Computed values

Pd5Cu2O8 (Immm)
functional: DFT (r2SCAN)
net magnetic moment: 1.41 μB per formula unit

InMn2NaSe4 (I-42m)
functional: optB88-vdW
magnetic moment: 0.00 μB/formula unit

Nb4ErC5 (P-1)
functional: DFT (r2SCAN)
remark: 4f moments left out
M_tot: 0.00 μB per formula unit

CaSb4Te4 (P-3m1)
functional: r2SCAN+rVV10
M_tot: 0.00 μB per formula unit

Rb2K4Co2O5 (P42/mnm)
functional: PBE+U
M_tot: 0.00 μB per formula unit

TiAlYBaO6 (Cm)
functional: HSEsol
total magnetic moment: 0.00 μB per formula unit

CaAg8Al7Te16 (I-4)
functional: HSEsol
magnetic moment: 0.00 μB per formula unit

MnNaAs (P4/nmm)
functional: DFT (r2SCAN)
magnetic moment: 0.00 μB/formula unit

ZnCo2V (P4/mmm)
functional: DFT (r2SCAN)
total spin moment per formula unit: 0.00 μB

SrSbSe2F (Pca21)
functional: r2SCAN+rVV10
total spin moment per formula unit: 0.00 μB

InNiMg (Fddd)
functional: DFT (PBEsol)
total magnetic moment: 0.00 μB/formula unit

WTiInN2 (Amm2)
functional: DFT (r2SCAN)
total spin moment: 0.00 μB/formula unit

Fe3CaSi2 (P63/mmc)
functional: DFT (r2SCAN)
total spin moment: 5.97 μB per formula unit

AlZr3 (I4/mmm)
functional: DFT (r2SCAN)
net magnetic moment: 0.00 μB per formula unit

ZrPbS3 (Pnma)
functional: DFT (r2SCAN)
total spin moment per formula unit: 0.00 μB

MnCo3Ga4 (I4/mmm)
functional: DFT (r2SCAN)
magnetic moment: 0.00 μB/formula unit